{"formula": "chalcopyrite ZnGeP2", "sg": "No. 122", "case": "P-on-Ge antisite defect, growth conditions giving the lowest defect formation energy", "xc": "r²SCAN with HSE06 band edges", "E_form at the VBM (q = +1) [eV]": -0.09, "E_form at the VBM (q = 0) [eV]": 1.40, "E_form at the VBM (q = -1) [eV]": 3.09}
{"formula": "ZnAl2O4 spinel", "sg": "No. 227", "case": "Si-for-Al substitution, growth conditions giving the lowest defect formation energy", "xc": "r²SCAN with HSE06 band edges", "E_form at the VBM (q = +1) [eV]": -2.84, "E_form at the VBM (q = 0) [eV]": 3.08}
{"formula": "CdZn3S4", "sg": "P-43m", "case": "Zn on Cd's site, in the growth that favours it most", "xc": "r²SCAN with HSE06 band edges", "remark": "Its formation energy is below zero at every Fermi level, so either the crystal takes up this defect in bulk, or a competing phase that would limit it isn't listed", "E_form at the VBM (q = +2) [eV]": 0.52, "E_form at the VBM (q = 0) [eV]": -0.14}
{"formula": "orthorhombic perovskite CaHfS3", "case": "Cl-for-S substitution, growth environment most conducive to this defect, lattice site 4c (0.47, 0.25, 0.62)", "xc": "r²SCAN with HSE06 band edges", "E_form at the VBM (q = +1) [eV]": -1.45, "E_form at the VBM (q = 0) [eV]": 0.89}
{"formula": "half-Heusler ScAuSn", "sg": "F-43m", "case": "Au vacancy, in the growth that favours it most", "xc": "r²SCAN with HSE06 band edges", "E_form at the VBM (q = 0) [eV]": 0.97, "E_form at the VBM (q = -1) [eV]": 1.00}
{"formula": "orthorhombic Cu3PSe2S2", "sg": "No. 31", "case": "Cl-for-S substitution, growth conditions giving the lowest defect formation energy", "xc": "r²SCAN with HSE06 band edges", "E_form at the VBM (q = -1) [eV]": 1.66}
{"formula": "monoclinic LaCuS2", "sg": "No. 14", "case": "F-for-S substitution, site 4e, (x, y, z) = (0.09, 0.73, 0.5), μ limit with the lowest defect E_form", "xc": "r²SCAN with HSE06 band edges", "remark": "further charges may be stable", "E_form at the VBM (q = +1) [eV]": 0.27, "E_form at the VBM (q = 0) [eV]": 2.44}
{"formula": "monoclinic Sr6Pd5O15", "sg": "No. 5", "case": "N-for-O substitution, Wyckoff position 2b (0, 0.32, 0.5), chemical potentials fixed by the host's decomposition products", "xc": "r²SCAN with HSE06 band edges", "E_form at the VBM (q = +1) [eV]": 4.34, "E_form at the VBM (q = 0) [eV]": 4.35, "E_form at the VBM (q = -1) [eV]": 5.64}
{"formula": "tetragonal HoAsO4", "sg": "No. 141", "case": "vacant Ho site, growth conditions giving the lowest defect formation energy", "xc": "r²SCAN with HSE06 band edges", "remark": "further charges may be stable", "E_form at the VBM (q = +1) [eV]": 5.92, "E_form at the VBM (q = 0) [eV]": 7.45, "E_form at the VBM (q = -1) [eV]": 8.80, "E_form at the VBM (q = -2) [eV]": 10.32, "E_form at the VBM (q = -3) [eV]": 12.77}
{"formula": "wurtzite BeO", "case": "Cu-for-Be substitution, growth conditions giving the lowest defect formation energy", "xc": "r²SCAN with HSE06 band edges", "E_form at the VBM (q = +2) [eV]": -0.03, "E_form at the VBM (q = +1) [eV]": 0.27, "E_form at the VBM (q = 0) [eV]": 1.99, "E_form at the VBM (q = -1) [eV]": 6.14, "E_form at the VBM (q = -3) [eV]": 24.82}
{"formula": "orthorhombic BaLaAuTeSe2", "sg": "No. 63", "case": "F-for-Te substitution, growth conditions giving the lowest defect formation energy", "xc": "r²SCAN+rVV10 with HSE06 band edges", "E_form at the VBM (q = +1) [eV]": 1.06, "E_form at the VBM (q = -1) [eV]": 2.60}
{"formula": "tetragonal Li4UO5", "sg": "No. 87", "case": "F-for-O substitution, Wyck. 8h, x/a = 0.09, y/b = 0.71, z/c = 0, allowed chemical potentials that minimize the defect's E_f", "xc": "r²SCAN with HSE06 band edges", "E_form at the VBM (q = +1) [eV]": -2.05, "E_form at the VBM (q = 0) [eV]": 0.49}